BiPaO4 (Pnna) by r²SCAN -> volume 16.8 Å³ per atom
In2GaP3 (indium gallium phosphide) (No. 119) by GGA-PBEsol -> volume 23.5 Å³ per atom